Simulation summary

When CoCrNiO4 (P4122) is calculated with r2SCAN+U, the rms vibrational amplitude of nickel along a single axis at T = 0 K is 0.038 angstrom, the rms vibrational amplitude of cobalt along a single axis at T = 0 K is 0.039 angstrom, the rms vibrational amplitude of chromium along a single axis at T = 0 K is 0.036 angstrom and the rms vibrational amplitude of oxygen along a single axis at T = 0 K is 0.052 angstrom.

When MnO4Sc2 (Fd-3m) is calculated with DFT-HSE06, the maximum magnitude of the atomic-sphere moment μ(Mn) is 4.14 μB.

We ran DFT-HSE06 on a Ni-on-Cu substitution (NiCu) in ordered CuIn0.5Al0.5Te2 (I-42m) and found that its (+/0) level relative to the valence band maximum is 0.06 eV and its (+/0) level's depth below the conduction band minimum is 1.13 eV.

When strontium hexafluorotitanate (SrTiF6) (R-3m) is calculated with DFT-HSE06, the calculated energy band gap is 6.69 eV.

When ordered BaSi0.25Ge0.75 (Cm) (+0.8% uniaxial strain along [010]) is calculated with DFT-PBEsol, the calculated energy band gap is 0.00 eV.

We ran DFT-HSE06 on MgZn4HgO6 (C2) and found that its calculated energy band gap is 1.63 eV.

We ran r2SCAN+rVV10 with HSE06 band edges on the CsAuCl3 (001) (I4/mmm)/B6O (01-12) (R-3m) heterointerface and found that its valence band offset of CsAuCl3 with respect to B6O is 0.44 eV and its conduction band offset of CsAuCl3 with respect to B6O is -1.53 eV.

We ran DFT-r2SCAN on Ga5U3 (Cmmm) and found that its density of electronic states g(E) within roughly 0.4 eV on either side of the Fermi level is 1.423 states/eV per atom, its Hill shear modulus is 53.81 GPa, its VRH-averaged elastic modulus E is 140.8 GPa and its ν_VRH is 0.308.

We ran DFT-r2SCAN on Au6Ba2PdSi (R-3m) and found that its n(Si 3p) per atom summed over filled states is 3.3 and its silicon 3p band centre (filled states only, Fermi level at zero) is -4.38 eV.

We ran DFT-r2SCAN on Co3Si5Y2(010) (Ibam) (Si-terminated, with YCo beneath) and found that its site-projected magnetic moment of the outermost Co atoms is 0.13 μB.

When F on O's site next to a vacancy of Si in ZrSiO4 (I41/amd) is calculated with DFT-HSE06 (remark: F_O–v_Si can rearrange into a lower defect; shallow levels aren't counted), the most negative stable charge state is -3 e.

We ran DFT-PBEsol on Co6Ru(10-11) (R-3) (8.3 Å film) and found that its electron work function is 4.50 eV.

We ran r2SCAN+U on Ge2LiO6V (P21/c) and found that its bulk-to-shear modulus ratio is 1.72, its longitudinal wave velocity is 6.41 km s⁻¹, its transverse acoustic velocity is 3.66 km s⁻¹, its average elastic wave velocity vm is 4.07 km s⁻¹, its Debye temperature is 544 K and its κL,min is 1.5 W/(m·K).

When a neutral vacancy on the N sublattice (VN) in C3N (Cmmm) (32-atom cell) is calculated with DFT (LDA) (remark: doubtful: differences from other cells or methods may come from unequal k-meshes, smearings or other settings), the largest local spin magnetic moment μ_spin is 2.959 μB.

When Bi2PdSn3Sr3 (P-62m) is calculated with r2SCAN+rVV10, the unscreened Drude plasma frequency ħω_p is 4.02 eV, the smallest principal value of unscreened ħω_p is 3.59 eV, the lowest plasmon excitation energy is 11.16 eV, the solar absorptance of an opaque sample is 46 %, the luminous transmittance T_lum for a 10 nm thin film is 29 % and the width of the energy range where the principal components of Re ε differ in sign is 0.00 eV.

When AlBaLaO4 (Imma) is calculated with PBE0, the calculated smallest valence-to-conduction band gap at the same k-point is 4.224 eV.

When CuGaMnZn (F-43m) is calculated with DFT-r2SCAN, the mean net atomic charge of Mn from Bader analysis is 0.46 e, the mean net atomic charge of Cu from Bader analysis is -0.21 e, the mean net atomic charge of Zn from Bader analysis is -0.04 e and the mean net atomic charge of Ga from Bader analysis is -0.21 e.

When Au2Pd3Sn2 (R-3m) is calculated with DFT-r2SCAN, the density of states at the Fermi level is 0.39 per eV per atom.

When C6NbTa2Ti5 (Amm2) is calculated with DFT-r2SCAN, the volume per atom is 11.8 Å3/atom.

We ran DFT-HSE06 on a Fe-on-Sc substitution (Fe_Sc) in scheelite-type scandium vanadate (I41/a) (remark: further charges may be stable) and found that its (0/-) level relative to the valence band maximum is 2.44 eV and its (0/-) level's depth below the conduction band minimum is 1.54 eV.

We ran r2SCAN+SOC on Nb substituting for Hf in Ba3ScHf2O9 (P-3m1) (1 in 4) (remark: doubtful: it includes the strain energy of another functional's geometry) and found that its substitution energy is -0.63 eV.

We ran r2SCAN+rVV10 on TiC (100) (Fm-3m) on a TiSi2 (111) (Fddd) substrate and found that its work of interfacial separation is 1.87 J m-2, its shortest distance across the interface is 1.84 angstrom and its contact potential difference (CPD) is 0.02 eV.

When Hf2MnFe (P4/mmm) is calculated with DFT-r2SCAN, the magnetic polarization J is 0.57 T and the DOS spin polarization at EF is -45 %.

When a neutral Sn-on-Cu antisite (site 1 of 3) in AuCuSn2 (P1) (24-atom cell) is calculated with DFT-PBEsol, the density of electronic states g(E) within roughly 0.4 eV on either side of the Fermi level is 0.381 states/eV per atom.

When FePd (100) (P4/mmm) on a BP (110) (F-43m) substrate is calculated with r2SCAN+rVV10 (remark: this method failed a lab check: work of separation), the work of interfacial separation is 2.51 J m-2.

We ran a dielectric-dependent hybrid + spin-orbit coupling on the BaGeO3/BiScO3 heterojunction on a (001) BiScO3 substrate and found that its valence band offset of BaGeO3 with respect to BiScO3 is -0.757 eV, its calculated energy gap of BaGeO3 is 1.899 eV and its calculated energy gap of BiScO3 is 3.488 eV.

We ran a dielectric-dependent hybrid + spin-orbit coupling on KTa0.25Nb0.75O3/KNb0.75Sb0.25O3 on SrZr0.5Ti0.5O3(001) (remark: this method failed a lab check: barrier for electrons) and found that its conduction band offset of KNb0.75Sb0.25O3 with respect to KTa0.25Nb0.75O3 is 0.011 eV.

When ordered Sn0.125Si0.875 (Cm) (+1.6% biaxial strain in the (001) plane, other dimensions held) is calculated with GFN1-xTB (tight binding), the lowest optical phonon frequency at Γ (imaginary shown as negative) is 62.86 cm^-1.

We ran DFT-PBEsol on CuGaIrPd (F-43m) (+2% biaxial strain in the (001) plane, other dimensions held) and found that its density of electronic states g(E) within roughly 0.2 eV on either side of the Fermi level is 0.371 states/eV per atom, its average band velocity magnitude at EF is 5.435 10⁵ m/s, its energy relative to the unstrained structure is 14.47 meV atom⁻¹ and its average in-plane stress (tensile positive) is 8.299 GPa.

We ran DFT-r2SCAN on KNa2OPS3 (Cm) (+1.5% biaxial strain in the (001) plane) and found that its lowest optical phonon frequency at Γ (imaginary shown as negative) is 75.03 cm^-1, its orientationally averaged electronic relative permittivity εr,∞ is 3.198 and its orientationally averaged refractive index in the long-wavelength limit is 1.788.

We ran DFT-r2SCAN on AuLa3O6 (P2/m) and found that its stiffness matrix element C44 is 17.5 GPa, its stiffness matrix element C55 is 71.9 GPa, its stiffness matrix element C66 is 51.8 GPa, its stiffness matrix element C15 is -12.7 GPa, its stiffness matrix element C25 is -12.0 GPa and its stiffness matrix element C35 is -31.1 GPa.

We ran DFT-HSE06 on the CuI (110) (F-43m)/AlInAs2 (100) (P-4m2) [zincblende (110)] heterointerface, fit 3 (remark: this method missed its lab check) and found that its valence band offset of CuI with respect to AlInAs2 is 0.44 eV and its conduction band offset of CuI with respect to AlInAs2 is 1.57 eV.